Crystal; Space group; Theory; Remark; Magnetic moment [μB per formula unit]
TlHf3Te2; P4/mmm; r2SCAN+rVV10; -; 0.00
Bi2Te3 (bismuth telluride); P-3c1, #165; optB86b-vdW; -; 0.00
K2Zn2ZrS5; Cmc21; r2SCAN; -; 0.00
I7Pu3Se; P3m1, #156; r2SCAN+rVV10; -; 15.00
F6MoNa; Fm-3m, #225; SOGGA; -; 1.00
EuTi(BO3)2; R-3; r2SCAN; -; 7.0
chalcopyrite lithium gallium telluride; -; HSE06; -; 0.00
Na2OsF7; P1; r2SCAN; the magnetic order is undecided; 0.00
MnO4Pb; Cmmm, #65; HSE06; another spin order may be lower; 3.0
Cr8Mo; I4/mmm, #139; r2SCAN; -; 0.00
Co5Ga6Ni; Cmmm, #65; SOGGA; other calculations of this phase find no net moment; 1.70
BeMg2N6Si3; Pna2_1, #33; r2SCAN; -; 0.00
Cd2TeS; R3m; r2SCAN+rVV10; -; 0.00
Ag4Bi2CdCr16O56Pb; I4, #79; r2SCAN; -; 0.00
CSb2Sc4; I4/mmm, #139; r2SCAN; -; 1.19
CuHg2Pd2; Cmmm, #65; r2SCAN; -; 0.00
Bi2O2(SeO3); Cmc21; r2SCAN+rVV10; -; 0.00
Cu5F2LiNa4O6; P2_1/m, #11; r2SCAN; the magnetic order is undecided; 0.00
Ti3P-type GeTa3; -; PBEsol; -; 0.00
CaBe3O4; P-62c; r2SCAN; -; 0.00
GdLaO8V2; I-4m2, #119; r2SCAN; -; 7.00
Ge3LaOs; I4mm, #107; r2SCAN; -; 0.00
BaMoS3; P6_3/mmc, #194; PBEsol; another spin order may be lower; 1.27
Y2MgTe4; Fd-3m; r2SCAN+rVV10; -; 0.00
CaLuSe2; R-3m; r2SCAN; -; 0.00
Ni2Pd; Immm, #71; vdW-DF2; -; 1.71
AuCu3-type Sn3U; -; HSE06; "not the ground state; doubtful"; 2.59
CdCo5In10; Pm, #6; r2SCAN; the magnetic order is undecided; 4.97
manganese aluminate spinel; -; optB86b-vdW+U; -; 0.00
CuF3Hf15O45Sr16; R3, #146; r2SCAN; -; 0.00
Br6CrCu2; R-3, #148; rVV10; another spin order may be lower; 3.99
AlPdSi; F-43m, #216; PBEsol; -; 0.00